{"formula": "trigonal NaSi", "sg": "P3m1", "xc": "DFT-LDA", "cell volume [Å³]": 99.06, "number of formula units Z": 2, "volume per atom [Å³]": 24.77}
{"formula": "rhombohedral Bi2ScBO6", "sg": "R3", "xc": "DFT (PBE)", "cell volume (hexagonal axes, Z = 3) [Å³]": 432.1}